HSE gives CuSiP [R3m] a volume of the conventional unit cell (hexagonal axes, Z = 3) of 176.2 Å³.

r²SCAN+rVV10 predicts that TlRhZrMg [F-43m] has a volume of the conventional unit cell (Z = 4) of 301.0 Å³.

r²SCAN predicts that RuCoSi2 [P2_1] has a volume of the conventional unit cell of 96.08 Å³ and a number of formula units Z of 2.

BLYP predicts that hexagonal diamond Sn [P63/mmc] has a volume of the conventional unit cell of 158.4 Å³, a number of atoms in the cell of 4 and a volume per atom of 39.60 Å³.

GGA-PBEsol predicts that GaLiTe2 [R3m] has a volume of the conventional unit cell (hexagonal axes) of 348.8 Å³ and a number of atoms in the cell of 12.

r²SCAN+rVV10 predicts that NaLaS2 [R-3m] has a volume of the conventional unit cell (hexagonal axes) of 613.4 Å³ and a number of atoms in the cell of 24.

PBE+U predicts that V2S3O10 [C2/c] has a volume of the conventional unit cell (Z = 4) of 754.8 Å³.

GGA-PBE predicts that ErCl3 [C2/m] has a volume of the conventional unit cell of 564.2 Å³ and a number of atoms in the cell of 16.

GGA-PBEsol gives L12 Ir3Zr a volume of the conventional unit cell (Z = 1) of 60.92 Å³.

rSCAN predicts that GaPtTi6 [Pm-3] has a volume of the conventional unit cell (8 atoms) of 127.8 Å³.

LDA gives Pb2Li2Se3 [C2/m] a volume of the conventional unit cell (14 atoms) of 327.4 Å³.

r²SCAN+rVV10 gives TiLiNaOF4 [Pnma] a volume of the conventional unit cell (Z = 4) of 412.8 Å³.

r²SCAN predicts that MgSnP [P4/nmm] has a volume of the conventional unit cell of 135.7 Å³ and a number of formula units Z of 2.

SevenNet-l3i5 (machine-learned potential) gives Ni3O4 spinel a volume of the conventional unit cell of 547.1 Å³ and a number of atoms in the cell of 56.

r²SCAN predicts that OsSc2Si2 [Pbam] has a volume of the conventional unit cell (10 atoms) of 165.6 Å³ and a volume per atom of 16.56 Å³.

MACE-MPA-0 (machine-learned potential) gives BiLiO2 [R-3m] a volume of the conventional unit cell (hexagonal axes) of 167.5 Å³ and a number of formula units Z of 3.

GGA-PBE gives PbGe7 [Pmm2] a volume of the conventional unit cell of 208.4 Å³, a number of atoms in the cell of 8 and a volume per atom of 26.05 Å³.

r²SCAN gives LuLaSeS [Cm] a volume of the conventional unit cell (8 atoms) of 189.8 Å³.

r²SCAN gives InZnAu4Ba [I-4m2] a volume of the conventional unit cell (Z = 2) of 297.4 Å³.

GGA-PBEsol predicts that CuCoSi2 [Pmn2_1] has a volume of the conventional unit cell (Z = 2) of 97.07 Å³.

HSE gives chalcopyrite MgSiP2 [I-42d] a volume of the conventional unit cell of 332.8 Å³, a number of formula units Z of 4 and a volume per atom of 20.80 Å³.

GGA-PBEsol gives Ni3Co3FeMn [P4mm] a volume of the conventional unit cell of 84.44 Å³ and a number of atoms in the cell of 8.

vdW-DF3-opt1 predicts that MoVTa10 [C2/m] has a volume of the conventional unit cell of 410.3 Å³ and a number of formula units Z of 2.

GGA-PBEsol gives Lu3Li3Se5S [Cm] a volume of the conventional unit cell of 501.5 Å³ and a number of atoms in the cell of 24.